Calculated properties

With r2SCAN, we obtain for CdIn2PbAs4 in I-42m, tetragonal a formation energy of -0.23 eV/atom.
With r2SCAN, we obtain for VNi12Ga3 in P4/mmm, tetragonal a formation energy of -0.28 eV/atom.
With PBEsol, we obtain for CsLaCdS3 in Cmcm, orthorhombic a formation energy of -1.49 eV/atom.
Calculations on Li3NbS2Se2 in Cc, monoclinic (Cc configuration, 53% heteroatomic pairs) with r2SCAN yield a formation energy of -1.26 eV/atom.
Calculations on Ca2Sb in I4/mmm, tetragonal with r2SCAN yield a formation energy of -1.06 eV/atom.
Calculations on ordered Cs2I0.5Cl0.5 in R-3m, rhombohedral with vdW-DF3-opt2 yield a formation energy of -1.19 eV/atom.
Calculations on MnCoNiAu6 in Cm with SevenNet-0 (machine-learned potential) yield a formation energy of 0.06 eV/atom.
Calculations on C15 HfV2 with revTPSS yield a formation energy of 0.04 eV/atom.
With HSE06, we obtain for HfNbTa2Ge2 in Cmcm, orthorhombic a formation energy of -0.56 eV/atom.
Calculations on Ca4AuBiO in I4mm, tetragonal with r2SCAN+rVV10 yield a formation energy of -1.51 eV/atom.
Calculations on NaAgCuBr5 in C2/c, monoclinic with r2SCAN+U+rVV10 yield a formation energy of -0.65 eV/atom.
Calculations on MgPd6Au5 in Immm, orthorhombic with r2SCAN yield a formation energy of -0.25 eV/atom.
Calculations on CoInTiS3 in P21/m with r2SCAN yield a formation energy of -0.94 eV/atom.
With r2SCAN+rVV10, we obtain for KTlCdGeTe4 in I222, orthorhombic a formation energy of -0.53 eV/atom.
Calculations on Al3NTe3 in P4/m, tetragonal with r2SCAN+rVV10 yield a formation energy of -0.69 eV/atom.
Calculations on LiCdGaTe3 in C2221 with HSE06 yield a formation energy of -0.69 eV/atom.
Calculations on Cs3ThPu2Se6 in C2/m, monoclinic with r2SCAN+rVV10 yield a formation energy of -1.85 eV/atom.
With MACE-MPA-0 (machine-learned potential), we obtain for Ca2Sc3Se6 in C2/m, monoclinic a formation energy of -1.83 eV/atom.
With r2SCAN+rVV10, we obtain for NiPdTe in Pnma a formation energy of -0.26 eV/atom.
With r2SCAN, we obtain for Cu3AgIn in C2/m, monoclinic a formation energy of 0.04 eV/atom.
Calculations on RbCuAuBr6 in P1, triclinic with r2SCAN+U+rVV10 yield a formation energy of -0.65 eV/atom.
With r2SCAN, we obtain for K3NaMg2F9 in P-3m1, trigonal a formation energy of -3.15 eV/atom.
With r2SCAN, we obtain for Zr5CrSb2 in I4/mcm, tetragonal a formation energy of -0.54 eV/atom.
With r2SCAN, we obtain for CsAg2Br3 in Immm, orthorhombic a formation energy of -1.09 eV/atom.